* La$_2$Ni$_4$GaSn$_3$ [P$\bar{4}$m2, no. 115]: DFT-r2SCAN average partial charge on lanthanum by Bader partitioning 1.54 e, average partial charge on nickel by Bader partitioning -0.59 e, average partial charge on gallium by Bader partitioning -0.09 e, average partial charge on tin by Bader partitioning -0.20 e
* Ca6Co2Sn7 [C2/m]: DFT-r2SCAN average partial charge on calcium by Bader partitioning 1.37 e, average partial charge on cobalt by Bader partitioning -0.38 e, average partial charge on tin by Bader partitioning -1.06 e
* La2Co3NiSi4 [P-4m2]: DFT-r2SCAN average partial charge on lanthanum by Bader partitioning 1.52 e, average partial charge on cobalt by Bader partitioning -0.46 e, average partial charge on nickel by Bader partitioning -0.54 e, average partial charge on silicon by Bader partitioning -0.28 e
* Zr$_6$Ru$_5$Pt [Immm, no. 71]: DFT-r2SCAN average partial charge on zirconium by Bader partitioning 1.57 e, average partial charge on ruthenium by Bader partitioning -1.51 e, average partial charge on platinum by Bader partitioning -1.84 e
* Ba$_2$CaF$_8$ [Cm, no. 8]: DFT-r2SCAN average partial charge on barium by Bader partitioning 1.73 e, average partial charge on calcium by Bader partitioning 1.71 e, average partial charge on fluorine by Bader partitioning -0.65 e
* Ag3SF [R3]: DFT-r2SCAN average partial charge on silver by Bader partitioning 0.47 e, average partial charge on sulfur by Bader partitioning -0.65 e, average partial charge on fluorine by Bader partitioning -0.77 e
* CaGaF5 [P212121]: DFT-r2SCAN average partial charge on calcium by Bader partitioning 1.72 e, average partial charge on gallium by Bader partitioning 2.20 e, average partial charge on fluorine by Bader partitioning -0.78 e
* ZrMo2O8 [P-3m1]: r2SCAN+rVV10 average partial charge on zirconium by Bader partitioning 2.79 e, average partial charge on molybdenum by Bader partitioning 2.77 e, average partial charge on oxygen by Bader partitioning -1.04 e
* NaCoMnCl$_6$ [C2/c, no. 15]: r2SCAN+U average partial charge on sodium by Bader partitioning 0.90 e, average partial charge on cobalt by Bader partitioning 1.29 e, average partial charge on manganese by Bader partitioning 1.62 e, average partial charge on chlorine by Bader partitioning -0.63 e
* Mn$_3$Pd$_{12}$Sn [P4/mmm, no. 123]: DFT-r2SCAN average partial charge on manganese by Bader partitioning 0.97 e, average partial charge on palladium by Bader partitioning -0.32 e, average partial charge on tin by Bader partitioning 0.89 e
* LaNiAl$_5$ [P4/mmm, no. 123]: DFT-r2SCAN average partial charge on lanthanum by Bader partitioning 0.85 e, average partial charge on nickel by Bader partitioning -3.03 e, average partial charge on aluminum by Bader partitioning 0.44 e
* TiPd$_9$Al$_2$ [P4/mmm, no. 123]: DFT-r2SCAN average partial charge on titanium by Bader partitioning 1.60 e, average partial charge on palladium by Bader partitioning -0.55 e, average partial charge on aluminum by Bader partitioning 1.69 e